Calculated properties

Task: estimate the self-consistent phonons (a learned potential corrected by r2SCAN, on DFT's structure as the potential relaxed it when warm) result for CaZn2As2 in P-3m1, #164 (temperature: 300).
Answer: SCPH vibrational entropy S_vib at 300 K (r2SCAN-corrected potential) 178.0 J/(mol K) and minimum T with no imaginary phonon modes (SCPH + r²SCAN-corrected MLIP) 0.0 K